revTPSS predicts that Mn1 Pd3 Pt4 (space group I4/mmm) has a unit cell volume of 233.7 Å³ and a number of formula units Z of 2. DFT (PBEsol) predicts that H4NF (space group P-43m) has a cell volume V (Z = 1) of 33.39 Å³. r²SCAN+U predicts that Cu2 Hg1 O2 (space group P4_12_12) has a cell volume (Z = 4) of 276.4 Å³. PET-OMat-S (machine-learned potential) gives YSc2Al2N5 (space group R-3m) a volume of the conventional unit cell (hexagonal axes, Z = 3) of 327.2 Å³ and a volume per atom of 10.91 Å³. r2SCAN meta-GGA predicts that Ga1 In4 N5 (space group R3m) has a unit-cell volume (hexagonal axes) of 442.8 Å³ and a number of atoms in the cell of 30. DFT (PBEsol) predicts that Ag4 Br3 Cl1 (space group Pm-3m) has a unit cell volume (8 atoms) of 177.7 Å³ and a volume per atom of 22.21 Å³. r2SCAN meta-GGA gives Y3ScO6 (space group R3) a unit cell volume (hexagonal axes, Z = 3) of 412.5 Å³. r²SCAN+rVV10 predicts that Cl4 F4 Ge3 (space group C2) has a cell volume of 475.9 Å³ and a number of formula units Z of 2. r2SCAN meta-GGA predicts that diamond-cubic germanium has a cell volume of 183.1 Å³, a number of atoms in the cell of 8 and a volume per atom of 22.89 Å³. r2SCAN meta-GGA predicts that Cu3 Mn1 S2 Se2 (space group Cmm2) has a conventional cell volume (Z = 2) of 330.9 Å³. DFT (PBE) predicts that O4 Ti1 V1 (space group I-4m2) has a unit-cell volume (Z = 2) of 136.2 Å³. r2SCAN meta-GGA predicts that Sr3SSe2 (space group Immm) has a unit cell volume of 358.0 Å³ and a number of formula units Z of 2. DFT (PBEsol) gives HfTiO4 (hafnium titanate) (space group Pc) a unit-cell volume of 126.4 Å³ and a number of atoms in the cell of 12. r²SCAN+D4 gives Cd4 Cl6 O13 Te6 (space group P-1) a conventional cell volume of 1020 Å³ and a number of formula units Z of 2. r²SCAN+D3(BJ) predicts that Pt2 S6 Zr1 (space group C2/m) has a volume of the unit cell (18 atoms) of 369.2 Å³. r2SCAN meta-GGA predicts that Mo7 Ti1 (space group C2/m) has a unit-cell volume (16 atoms) of 250.4 Å³. r2SCAN meta-GGA predicts that Co2 Gd3 Ge4 (space group C2/m) has a unit-cell volume of 346.1 Å³ and a number of formula units Z of 2. DFT (PBEsol) gives Nb1 O6 Sr2 Ti1 (space group P4/mmm) a unit cell volume of 124.1 Å³, a number of formula units Z of 1 and a volume per atom of 12.41 Å³. r2SCAN meta-GGA predicts that B1 Pd4 (space group Fdd2) has a unit-cell volume of 546.8 Å³ and a number of atoms in the cell of 40. r2SCAN meta-GGA predicts that zinc blende gallium nitride has a unit cell volume (Z = 4) of 90.99 Å³ and a volume per atom of 11.37 Å³. r2SCAN meta-GGA predicts that Ni1 Sb4 Tb2 (space group P-4m2) has a unit-cell volume (7 atoms) of 174.8 Å³ and a volume per atom of 24.97 Å³. DFT (PBEsol) predicts that Cd1 In4 S1 Sb4 (space group R3m) has a unit cell volume (hexagonal axes) of 983.8 Å³ and a number of atoms in the cell of 30. DFT (PBE) gives S2 Tl1 Y1 (space group R-3m) a unit cell volume (hexagonal axes) of 316.8 Å³, a number of formula units Z of 3 and a volume per atom of 26.40 Å³. HSE06 hybrid DFT predicts that Zr2AgZn (space group P4/mmm) has a unit cell volume of 77.10 Å³ and a number of formula units Z of 1. HSE12s gives InGa5TlSb7 (space group R3m) a conventional cell volume (hexagonal axes, Z = 3) of 1294 Å³. GFN1-xTB (tight binding) predicts that Al1 As1 Ga3 P3 (space group Pmm2) has a unit cell volume of 179.4 Å³ and a number of atoms in the cell of 8. DFT (PBE) predicts that Co1 Ge1 Ni1 Si1 (space group Pmn2_1) has a cell volume (Z = 2) of 101.6 Å³. r2SCAN meta-GGA predicts that Ga2 La1 (space group I4_1/amd) has a unit cell volume of 285.7 Å³ and a number of formula units Z of 4. SG4 predicts that Cs2CeCl6 (cesium hexachlorocerate(IV)) (space group P-3m1) has a volume of the unit cell (9 atoms) of 298.7 Å³. HSEsol gives Nb1 Se4 Tl3 (space group I-43m) a unit cell volume of 477.4 Å³ and a number of atoms in the cell of 16. r²SCAN+rVV10 predicts that Ge5 Te6 (space group R-3m) has a conventional cell volume (hexagonal axes) of 891.3 Å³, a number of formula units Z of 3 and a volume per atom of 27.01 Å³. PET-OMat-S (machine-learned potential) gives Co2V2O7 (cobalt pyrovanadate) (space group C2/c) a cell volume of 609.9 Å³ and a number of atoms in the cell of 44.